## chalcopyrite AgGaS2 [I-42d]
HSE06 with spin-orbit coupling where it matters, at 300 K results
hole density-of-states effective mass (HSE06): 1.06 mₑ

## ZnBe2Te3 [Cc]
HSE06 with spin-orbit coupling where it matters, at 300 K results
hole density-of-states effective mass (HSE06): 0.62 mₑ

## zinc-blende InP [F-43m]
HSE results
hole density-of-states effective mass (HSE06): 0.88 mₑ
Nv*K* for holes (HSE06): 2.1
hole mass mh along the lowest-mass direction with the HSE06 hybrid functional: 0.54 mₑ
maximum effective mass of holes over all directions with the HSE06 hybrid functional: 0.54 mₑ
minimum vertical separation between the two highest valence bands near the VBM (HSE06): 0.00 eV
assured Nv*K* for holes (HSE06): 2.1